First-principles data

formula	space group	method	result
LiPuCl6	P-31m, #162	r²SCAN+rVV10 shifted to the HSE06 gap	long-wavelength refractive index 1.97; high-frequency dielectric constant 3.89; refractive index at a wavelength of 589 nm 2.20; long-wavelength refractive-index anisotropy 0.123; birefringence Δn at 589 nm 0.314; optical absorption edge at 1 μm⁻¹ (direct transitions only) 2.25 eV
KGeAsTe3	P21/m, #11	r²SCAN+rVV10	energy above the hull (EAH) 46 meV atom⁻¹; cohesion energy 2.95 eV/atom; calculated density 4.91 g cm⁻³; heat of formation with spin-orbit effects included -0.353 eV/atom